* Tl2BaCeF8 (Pmmm): r²SCAN calculated least direct gap 1.11 eV, calculated band gap with spin-orbit coupling 1.03 eV